DFT results

1. Cs2GaSb2 [Pnma]: r²SCAN+rVV10 bulk/shear modulus ratio 1.76, longitudinal sound velocity vL 2.52 km/s, vt 1.43 km/s, average sound velocity 1.59 km/s, Debye characteristic temperature 137 K, minimum lattice thermal conductivity κ_min 0.25 W/m-K
2. C13H14Cl2N2Pb [P21/m]: r²SCAN+rVV10 bulk/shear modulus ratio 3.87, longitudinal sound velocity vL 3.00 km/s, vt 1.31 km/s, average sound velocity 1.48 km/s, Debye characteristic temperature 200 K, minimum lattice thermal conductivity κ_min 0.64 W/m-K